Simulation summary

With r2SCAN, we obtain for Ho3Rh9Sn3Si2 (space group P-62m) a worst-axis resistivity scaling figure of merit ρ0 × λ of 112 ×10⁻¹⁶ Ω m².

Calculations on Ba₂MgIn (space group Imm2) with r2SCAN yield a worst-axis resistivity scaling figure of merit ρ0 × λ of 64.6 ×10⁻¹⁶ Ω m² and a spin polarisation of the current of -1 %.